First-principles data

At the r2SCAN meta-GGA level, Ba2RhPd3In4 in P-4m2 shows a field gradient Vzz (Ba) of 1.43 ×10²¹ V/m², a field gradient's asymmetry (Ba) of 0.30, a quadrupole coupling size (Ba) of 8.18 MHz, a highest NQR line (Ba) of 4.15 MHz, a field gradient Vzz (Rh) of 0.86 ×10²¹ V/m² and a field gradient's asymmetry (Rh) of 0.00.
According to r2SCAN meta-GGA, Sc5Mg2Pt2Ag in P4/mbm has a field gradient Vzz (Mg) of -0.41 ×10²¹ V/m², a field gradient's asymmetry (Mg) of 0.67, a quadrupole coupling size (Mg) of 1.95 MHz and a highest NQR line (Mg) of 0.544 MHz.
According to r2SCAN meta-GGA, RhAu7 in Fm-3m has a field gradient Vzz (Rh) of 0.00 ×10²¹ V/m².
At the r2SCAN+rVV10 level, C3H7NS in P2_12_12_1 shows a field gradient Vzz (N) of -5.94 ×10²¹ V/m², a field gradient's asymmetry (N) of 0.09, a quadrupole coupling size (N) of 2.94 MHz, a highest NQR line (N) of 2.27 MHz, a field gradient Vzz (S) of -18.3 ×10²¹ V/m² and a field gradient's asymmetry (S) of 0.92.
At the r2SCAN meta-GGA level, BaScPt2Al in I-4m2 shows a field gradient Vzz (Ba) of 7.72 ×10²¹ V/m², a field gradient's asymmetry (Ba) of 0.00, a quadrupole coupling size (Ba) of 44.1 MHz, a highest NQR line (Ba) of 22.0 MHz, a field gradient Vzz (Sc) of 3.31 ×10²¹ V/m² and a field gradient's asymmetry (Sc) of 0.00.
According to r2SCAN meta-GGA, AgZnF3 in R-3 has a field gradient Vzz (Ag) of -1.54 ×10²¹ V/m², a field gradient's asymmetry (Ag) of 0.00, a field gradient Vzz (Zn) of 0.53 ×10²¹ V/m², a field gradient's asymmetry (Zn) of 0.00, a quadrupole coupling size (Zn) of 1.56 MHz and a highest NQR line (Zn) of 0.469 MHz.
According to r2SCAN meta-GGA, Fe3GaN in R-3m has a field gradient Vzz (N) of 0.96 ×10²¹ V/m², a field gradient's asymmetry (N) of 0.00, a quadrupole coupling size (N) of 0.477 MHz and a highest NQR line (N) of 0.357 MHz.
According to r2SCAN meta-GGA, Ca2PdN in Cmcm has a field gradient Vzz (N) of -1.49 ×10²¹ V/m², a field gradient's asymmetry (N) of 0.39, a quadrupole coupling size (N) of 0.737 MHz and a highest NQR line (N) of 0.624 MHz.
At the r2SCAN meta-GGA level, Ca4CuAuN2 in Amm2 shows a field gradient Vzz (Cu) of -2.95 ×10²¹ V/m², a field gradient's asymmetry (Cu) of 0.71, a quadrupole coupling size (Cu) of 15.7 MHz and a highest NQR line (Cu) of 8.50 MHz.
At the r2SCAN meta-GGA level, Na4AgCl5 in Immm shows a field gradient Vzz (Ag) of 0.42 ×10²¹ V/m² and a field gradient's asymmetry (Ag) of 0.70.
At the r2SCAN meta-GGA level, CaPdIrO6 in P-31c shows a field gradient Vzz (Ca) of -1.15 ×10²¹ V/m², a field gradient's asymmetry (Ca) of 0.00, a quadrupole coupling size (Ca) of 1.13 MHz, a highest NQR line (Ca) of 0.243 MHz, a field gradient Vzz (O) of -8.55 ×10²¹ V/m² and a field gradient's asymmetry (O) of 0.76.
According to r2SCAN+rVV10, Sc2Te3 (scandium(III) telluride) in R-3m has a field gradient Vzz (Sc) of 0.44 ×10²¹ V/m², a field gradient's asymmetry (Sc) of 0.00, a quadrupole coupling size (Sc) of 2.34 MHz and a highest NQR line (Sc) of 0.501 MHz.